Simulation summary

[DFT (r2SCAN)] RbHg2AsSe (I-4m2): volume of the conventional unit cell = 341.6 Å³, number of formula units Z = 2
[DFT (PBEsol)] Rb₂TeCl₄I₂ (I4/m): volume of the conventional unit cell (18 atoms) = 629.5 Å³
[PET-MAD-S 1.6+D3(BJ) (machine-learned potential)] WSSe (P3m1): cell volume V = 231.1 Å³, number of atoms in the cell = 12
[DFT (PBEsol)] WTiS₄ (Imma): cell volume V (Z = 4) = 422.8 Å³, volume per atom = 17.62 Å³
[DFT (r2SCAN)] Sc₃OsC₄ (Immm): cell volume (Z = 2) = 184.5 Å³
[DFT (r2SCAN)] Tl₃MnSc₃S₈ (R-3m): conventional cell volume (hexagonal axes) = 1075 Å³, number of atoms in the cell = 45, volume per atom = 23.89 Å³
[r²SCAN+U+rVV10] Cs2AgMnCl6 (P4/mmm): cell volume V = 264.0 Å³, number of formula units Z = 1, volume per atom = 26.40 Å³
[r²SCAN+rVV10] CsGdSe₄ (P4/nbm): cell volume V = 354.5 Å³, number of formula units Z = 2
[DFT (r2SCAN)] In₂Sn₇ (R-3m): unit cell volume (hexagonal axes) = 734.9 Å³, number of atoms in the cell = 27, volume per atom = 27.22 Å³
[CHGNet 0.3.0 (machine-learned potential)] ZnHg3S4 (P-43m): conventional cell volume (8 atoms) = 202.6 Å³, volume per atom = 25.32 Å³
[DFT (r2SCAN)] KRhF₆ (R-3): cell volume (hexagonal axes, 24 atoms) = 343.9 Å³, volume per atom = 14.33 Å³
[PET-OMat-S (machine-learned potential)] IrCuAl₂ (Cmme): volume of the conventional unit cell = 218.0 Å³, number of formula units Z = 4